## NbPt8Ga2 (C2/m)
r2SCAN meta-GGA results
field gradient Vzz (Nb): -2.77 ×10²¹ V/m²
field gradient's asymmetry (Nb): 0.57
quadrupole coupling size (Nb): 21.5 MHz
highest NQR line (Nb): 3.48 MHz
field gradient Vzz (Ga): 4.91 ×10²¹ V/m²
field gradient's asymmetry (Ga): 0.62

## BaVN3 (P2_1/m)
HSE06 hybrid DFT results
computed band gap: 0.38 eV

## Sc2GaAlN4 (P4/mmm)
GGA-PBEsol results
hole mass (harmonic mean over directions): 0.261 m_e
shear modulus (Hill average): 160.5 GPa
Young's modulus (Hill average): 386.5 GPa
elastic constant C11: 464.2 GPa
elastic constant C12: 66.33 GPa

## WVN (C2/m)
GGA-PBEsol results
density of states within about 0.2 eV of the Fermi level: 0.588 states/eV per atom
shear modulus (Hill average): 103.0 GPa
Young's modulus (Hill average): 278.8 GPa
Drude plasma energy (mean over directions): 3.654 eV
resistivity times mean free path, ρλ (mean over directions): 11.97 10⁻¹⁶ Ω m²
Poisson's ratio (Hill average): 0.353

## LiInSnSe4 (I-4)
r²SCAN+rVV10 results
electrons per atom (filled shells, Se 4p): 4.6
band centre from the valence band top (filled shells, Se 4p): -1.77 eV

## TiFeRhAl(110) slab (F-43m), outermost layer TiFeRhAl, subsurface TiFeRhAl
r2SCAN meta-GGA results
tensile surface stress averaged over directions: 2.7 N/m

## Cs4CaSn3Cl12 (Im-3m)
r²SCAN+rVV10 results
field gradient's asymmetry (Sn): 0.00

## HfTiInC (P-3m1)
r2SCAN meta-GGA results
bulk modulus: 137 GPa

## PbSnGe2Te4 (R3m), temperature: 600, bands: hse06, carriers: electrons, doping: 19
r²SCAN's bands fitted to HSE06's (with spin-orbit coupling) results
band gap of the bands used, in HSE06 with spin-orbit coupling: 0.45 eV

## Rh2(SO4)3 (R-3)
r2SCAN meta-GGA results
electron Frohlich coupling: 3.04
hole Frohlich coupling: 4.77
mean longitudinal polar phonon: 81 meV

## ZnMnAl4Se8 (P-4)
r²SCAN+rVV10 results
field gradient Vzz (Zn): 0.97 ×10²¹ V/m²
field gradient's asymmetry (Zn): 0.00
quadrupole coupling size (Zn): 2.87 MHz
highest NQR line (Zn): 0.862 MHz
field gradient Vzz (Mn): 0.83 ×10²¹ V/m²
field gradient's asymmetry (Mn): 0.01

## Nb3O2Te4 (C2/m)
r²SCAN+rVV10 results
remark: the magnetic order is undecided
net magnetic moment: 0.00 μB/atom

## Rb2U3ZrO12 (R-3m)
r²SCAN shifted to the HSE06 gap results
refractive index at long wavelengths: 1.94
electronic permittivity: 3.78
refractive index at 589 nm: 2.00
birefringence at long wavelengths: 0.001
birefringence at 589 nm: 0.010
Abbe number: 22

## CuScAs2O7 (C2)
HSE06 hybrid DFT results
computed least direct gap: 2.36 eV
computed band gap with spin-orbit coupling: 2.12 eV

## Cu2InGaS4 (I-42m), p-type carriers
HSE06 + SOC results
Seebeck coefficient at 900 K (doping 1e+18 per cm³): 739 μV/K
Seebeck coefficient at 900 K (doping 1e+19 per cm³): 541 μV/K
Seebeck coefficient at 900 K (doping 1e+20 per cm³): 345 μV/K
Seebeck coefficient at 900 K (doping 1e+21 per cm³): 165 μV/K

## TiO2 (P3_121)
r²SCAN + SOC results
valence spin splitting: 0.00 meV
conduction spin splitting: 0.00 meV